Computed values

LaMg2N2 (P-3m1) / r²SCAN / NN Mg–N separation: 2.12 Å / NN La–N separation: 2.77 Å
Ga2Mg2SeS4 (P-3m1) / r²SCAN+rVV10 / computed smallest direct band-gap energy E_g,dir: 0.89 eV
Ag7Cu (Fm-3m) / GFN1-xTB (tight binding) (remark: without LO-TO splitting) / ω_max(Γ): 177 cm⁻¹
SrOs2P2 (I4/mmm) / HSE06 / computed E_g^SOC: 0.00 eV
Al2HfSc4 (R-3m) / r²SCAN / DOS(E_F) (with SOC): 0.88 per eV per atom / E_coh (SOC): 4.41 eV/atom
Ru4CaB4 (P42/n) / r²SCAN / partial DOS of Ca 3d states at E_F per eV and Ca atom: 0.29 / partial DOS of Ru 4d states at E_F per eV and Ru atom: 1.42 / partial DOS of B 2p states at E_F per eV and B atom: 0.21
BaYCuCoO5 (P4/nmm) / r²SCAN+U / energy separation to the next valence band of the same spin: 0.00 eV
CsLiGeF6 (P312) / r²SCAN / minimum optical phonon frequency ω_min at the Γ point (imaginary modes negative): 50.44 cm⁻¹ / ⟨ε_∞⟩: 1.932 / directionally averaged long-wavelength refractive index: 1.390 / birefringence (n_e − n_o): 0.011
CrTlO4F (C2/m) / HSE06 / computed smallest direct band-gap energy E_g,dir: 3.37 eV / computed E_g^SOC: 3.21 eV / computed minimum vertical band gap in the presence of SOC: 3.38 eV
P42/mnm RuO2 (110) with a P63mc AlN (10-10) overlayer / r²SCAN+rVV10 (remark: an idealized interface; this method failed its lab check) / clamped-ion inverse interface capacitance: 0.5 m²/F / clamped-ion equivalent oxide thickness change ΔEOT: 0.2 Å
ZrPbO4 (P2/c) / HSE06 with spin-orbit coupling / computed band gap: 3.31 eV
Hg3CuRb4F12 (I4/mmm) / r²SCAN+U / size of the Cu NMR quadrupolar coupling C_Q: 122 MHz / highest Cu NQR frequency: 60.9 MHz
PuNiK2O6 (I4/mmm) / HSE06 / computed smallest direct band-gap energy E_g,dir: 1.28 eV
FeLa2LiO6 (R-3) / r²SCAN+U / number of 5d electrons per lanthanum atom in filled states: 1.1 / VBM-referenced center of mass of the occupied La 5d partial DOS: -2.46 eV / number of 4f electrons per lanthanum atom in filled states: 0.2 / VBM-referenced center of mass of the occupied La 4f partial DOS: -1.59 eV / number of 3d electrons per iron atom in filled states: 5.6 / VBM-referenced center of mass of the occupied Fe 3d partial DOS: -5.34 eV
In4PtRhY2 (Amm2) / r²SCAN / formation enthalpy: -0.81 eV/atom
Li10SiP2Se12 (P42mc), -0.5% uniaxial strain along [100] / HSE06 / computed minimum direct energy gap: 2.563 eV / total energy per atom referenced to zero strain: 0.047 meV/atom / σ (uniaxial, tension positive): -0.135 GPa
VMgSrF6 (P-31c), at 600 K / r²SCAN+U / lattice thermal conductivity (κ_l) along [100]: 2.3 W/(m·K) / b-direction phonon thermal conductivity k_ph: 2.3 W/(m·K) / c-axis phonon thermal conductivity k_ph: 1.9 W/(m·K)
GaAl3Pd2Sc3 (P-6) / vdW-DF-C09 / formation enthalpy: -0.81 eV/atom
vanadium sesquioxide (C2/c) / GW (G0W0@r²SCAN) / QP renormalization factor Z_VBM: 0.62 / Z_CBM: 0.65
IrBa4O6 (R-3c) / r²SCAN / avg. Bader charge (Ba): 1.52 e / avg. Bader charge (Ir): 1.56 e / avg. Bader charge (O): -1.27 e
NaInThCl6 (P-31c) / HSE06 / computed band gap: 4.32 eV
MnAl (Pm-3m), +0.75% uniaxial strain along [111] / PBEsol+DMFT / largest long-lived d-shell local moment in the paramagnetic state: 1.985 μB / largest instantaneous d-shell magnetic moment: 2.581 μB / QP mass enhancement: 4.347
4H-SiC covered by amorphous Sc0.6Ti0.4O1.7 / r²SCAN with hybrid band edges (remark: a learned potential made the glass) / valence-edge offset (barrier for holes): 2.35 eV
4H-SiC (0001) covered by ScPd / r²SCAN / areal energy density of the interface: 1.57 J/m²
TiMg6O8 (Fm-3m), Mg self-interstitial (Mg_i) / r²SCAN with HSE06 band edges (remark: further charges may be stable) / N_unpaired (q = +2): 0.00 / N_unpaired (q = +1): 1
Cu2PtHf3 (P-3m1) / r²SCAN / avg. Bader charge (Hf): 1.51 e / avg. Bader charge (Pt): -2.45 e / avg. Bader charge (Cu): -1.05 e
claudetite (arsenic trioxide) (P21/c) / MS2 / formation enthalpy: -1.29 eV/atom; vs lab value: formation enthalpy -664 kJ/mol (monoclinic, 298.15 K)
VTaB3 (Cmcm) / r²SCAN / maximum ρλ over the transport axes: 13.7 ×10⁻¹⁶ Ω m²
W2ZnMgN4 (P-3m1) / r²SCAN / energy above the ground-state hull: 17 meV/atom / cohesion energy: 5.53 eV/atom / volumetric mass density: 10.93 g/cm³ / formation energy with SOC: -0.727 eV/atom
InPt2Y2 (P4/mbm) / PBEsol + spin-orbit coupling / resistivity ρ at 300 K: 47.0 μΩ·cm
NbNiSr2O6 (I4/m) / r²SCAN / volumetric mass density: 5.86 g/cm³ / formation energy with respect to competing phases: 5 meV/atom / cohesion energy: 5.86 eV/atom / N(E_F): 0.10 per eV per atom
Fm-3m Li2Se (110)/I-42m Cu2CdGeTe4 (110) interface, fit 2 / r²SCAN+rVV10 with HSE06 band edges / band offset VBM(Li2Se) − VBM(Cu2CdGeTe4): -0.808 eV / band offset CBM(Li2Se) − CBM(Cu2CdGeTe4): 2.34 eV